Calculated properties

compound & space group & functional & result \\
\hline
LaMo$_2$O$_7$F & P2/c, No. 13 & r2SCAN shifted to the HSE06 gap & refractive index n (λ → ∞) 1.96; ion-clamped dielectric constant 3.83; n(589 nm) 2.01; birefringence in the long-wavelength limit 0.030; birefringence Δn at 589 nm 0.037; Abbe value 25 \\
MgCdPo$_2$ & R3m, No. 160 & r2SCAN+rVV10 shifted to the HSE06 gap & refractive index n (λ → ∞) 2.84; ion-clamped dielectric constant 8.05; n(589 nm) 3.08; birefringence in the long-wavelength limit 0.042; birefringence Δn at 589 nm 0.013; direct optical absorption onset E$_{onset}$ at 1 μm⁻¹ 0.95 eV \\
Dy$_3$NSe$_3$ & Pnma, No. 62 & r2SCAN shifted to the HSE06 gap & refractive index n (λ → ∞) 2.65; ion-clamped dielectric constant 7.00; n(589 nm) 2.89; birefringence in the long-wavelength limit 0.025; birefringence Δn at 589 nm 0.051; direct optical absorption onset E$_{onset}$ at 1 μm⁻¹ 2.32 eV \\
Li$_3$Tl$_3$MgCl$_8$ & R$\bar{3}$m, No. 166 & r2SCAN+rVV10 shifted to the HSE06 gap & refractive index n (λ → ∞) 1.93; ion-clamped dielectric constant 3.71; n(589 nm) 1.99; birefringence in the long-wavelength limit 0.087; birefringence Δn at 589 nm 0.093; Abbe value 21 \\
MgMnHfSe$_4$ & Imma, No. 74 & r2SCAN shifted to the HSE06 gap & refractive index n (λ → ∞) 2.67; ion-clamped dielectric constant 7.12; n(589 nm) 3.13; birefringence in the long-wavelength limit 0.151; birefringence Δn at 589 nm 0.323; direct optical absorption onset E$_{onset}$ at 1 μm⁻¹ 2.02 eV \\
CoCrF$_5$ & Immm, No. 71 & r2SCAN+U shifted to the HSE06 gap & refractive index n (λ → ∞) 1.55; ion-clamped dielectric constant 2.39; n(589 nm) 1.56; birefringence in the long-wavelength limit 0.033; birefringence Δn at 589 nm 0.038; Abbe value 51 \\
BaLaBS$_4$ & P2$_1$/m, No. 11 & r2SCAN shifted to the HSE06 gap & refractive index n (λ → ∞) 2.36; ion-clamped dielectric constant 5.55; n(589 nm) 2.47; birefringence in the long-wavelength limit 0.052; birefringence Δn at 589 nm 0.062; Abbe value 16 \\
CsTl$_2$FeCl$_5$ & I4/mcm, No. 140 & r2SCAN+U+rVV10 shifted to the HSE06 gap & refractive index n (λ → ∞) 1.91; ion-clamped dielectric constant 3.65; n(589 nm) 1.96; birefringence in the long-wavelength limit 0.031; birefringence Δn at 589 nm 0.038; Abbe value 25 \\